In3VO6 in Ia-3 by r2SCAN → volume of the unit cell (80 atoms) 993.6 Å³
TiCr2MnO8 in Cm by r2SCAN → volume of the unit cell (24 atoms) 265.7 Å³